DFT results

compound; space group; case; functional; remark; net magnetic moment [μB/atom]; experimental value
RuReV2; No. 123; -; r2SCAN; -; 0.16; -
Cu2F; No. 166; -; optB86b-vdW; -; 0.00; -
Mg2CuO3; No. 12; -; r2SCAN; -; 0.00; -
Ti4Bi2Pb2O13; No. 44; -; r²SCANh; -; 0.00; -
Ag2Hg5V; No. 139; -; HSEsol; -; 0.43; -
Y6ScIn5; Immm; -; r2SCAN; -; 0.00; -
In2Hf5B8; No. 164; -; r2SCAN; -; 0.00; -
Rh2MnHf3; No. 123; -; r2SCAN; -; 0.00; -
CuCoZr2; No. 38; -; r2SCAN; -; 0.00; -
Ti2VPdN; P4/mmm; -; r2SCAN; -; 0.00; -
AlNiFeTi; No. 216; ε_biax = +3% in the (001) plane; HSE06; doubtful; 0.25; -
BeSiP2; Pmc21; -; r2SCAN; -; 0.00; -
Sn4Ir2GeSi; No. 4; -; LDA; -; 0.00; -
cubic perovskite KMnF3; Pm-3m; -; BLYP; in its own antiferromagnetic order; 0.00; -
BaLaZn2; P4/mmm; -; r2SCAN; -; 0.07; -
LaCr3; P4/nmm; -; r2SCAN; -; 0.00; -
NiCo3Fe4Si16; No. 123; -; r2SCAN; -; 0.00; -
Al35GaAs18P18; No. 6; -; r²SCANh; -; 0.00; -
Pd5Te4; P321; -; r²SCAN+rVV10; -; 0.00; -
FePdB2; Imma; spins alternating (110) planes; r2SCAN; -; 0.00; -
orthorhombic gadolinium orthoferrite; -; -; r²SCAN+U; in its own antiferromagnetic order; 0.00; saturation moment per atom = 0.0098 μB (orthoferrite, in a saturating field, weak ferromagnetic moment of canted antiferromagnet)
RbOsCl2F6; Pmmn; -; r²SCAN+rVV10; -; 0.00; -
GaRhRuCr; No. 216; -; r2SCAN; -; 0.00; -
Pd2Rh2Ni; No. 164; -; r2SCAN; -; 0.68; -